Computed values

[PBEsol] tetragonal CdHgS₂ (P4̄m2): conventional cell volume = 100.6 Å³, number of formula units Z = 1
[r2SCAN] tetragonal La₂CoN₂ (I4/mmm): volume of the unit cell (Z = 2) = 172.3 Å³
[PBE+U] monoclinic Li₂TaSbO₆ (C2/m): conventional cell volume = 498.8 Å³, number of formula units Z = 4
[r2SCAN+rVV10] tetragonal In₃AlSb₄ (I4̄2m): volume of the unit cell = 530.2 Å³, number of formula units Z = 2, volume per atom = 33.14 Å³
[SevenNet-l3i5 (machine-learned potential)] tetragonal Ta₂Cu (P4/mmm) (remark: doubtful: it relaxed to a cell whose proportions differ from the given one's by over 8%): volume of the unit cell (3 atoms) = 54.95 Å³
[r2SCAN] triclinic Li₄MoO₅ (P1̄): unit cell volume = 175.8 Å³, number of formula units Z = 2, volume per atom = 8.790 Å³
[r2SCAN+U+rVV10] CsNiCl3 (P63/mmc): unit cell volume (Z = 2) = 259.2 Å³
[TPSS] cubic PbTiSe₃ (Pm3̄m): unit-cell volume (5 atoms) = 123.9 Å³
[r2SCAN+D4] BiSbSe3 (R3m): cell volume (hexagonal axes, Z = 3) = 424.5 Å³
[r2SCAN] rhombohedral ordered In₀.₅Al₀.₅Te (R3m): unit cell volume (hexagonal axes, 12 atoms) = 344.5 Å³
[HSE06] Ca8La8Co7PdNb8O48 (P1): unit cell volume = 996.8 Å³, number of atoms in the cell = 80, volume per atom = 12.46 Å³
[PBEsol] monoclinic Zr₈N₂O₃ (C2/m): volume of the conventional unit cell (Z = 2) = 376.1 Å³
[r2SCAN+rVV10] trigonal AlB₅N₅P (P3m1): unit-cell volume (Z = 1) = 119.7 Å³
[r2SCAN] tetragonal MgCuIn₄ (I4/mcm): cell volume V = 530.6 Å³, number of atoms in the cell = 24
[PET-MAD-S 1.6 (machine-learned potential)] monoclinic HfTiGeSi₃ (C2): unit cell volume = 185.5 Å³, number of formula units Z = 2, volume per atom = 15.46 Å³
[r2SCAN] monoclinic K₂ScF₅ (C2/m): volume of the unit cell (Z = 4) = 503.0 Å³
[r2SCAN] Mg3SnP2Te2 (P-4m2): unit cell volume = 231.6 Å³, number of formula units Z = 1
[r2SCAN] Sc3Ge (Cmcm): unit-cell volume = 355.8 Å³, number of atoms in the cell = 16
[r2SCAN+rVV10] orthorhombic Cs₄CuGaSe₄ (I222): unit cell volume = 693.2 Å³, number of atoms in the cell = 20
[PET-OMAD-S (machine-learned potential)] SnPbInI7 (Cm): cell volume = 746.8 Å³, number of atoms in the cell = 20
[r2SCAN+rVV10] NiHfTe4 (P-3m1): volume of the conventional unit cell = 159.6 Å³, number of formula units Z = 1
[PET-OMAD-S (machine-learned potential)] tetragonal Ga₄P₂AsSb (P4̄2m): conventional cell volume = 181.4 Å³, number of formula units Z = 1
[r2SCAN+rVV10] Sr23MoSi7PO8 (Pm): unit cell volume = 992.0 Å³, number of atoms in the cell = 40
[PBEsol] hexagonal AuCl (P6₃mc): unit cell volume = 87.30 Å³, number of formula units Z = 2, volume per atom = 21.82 Å³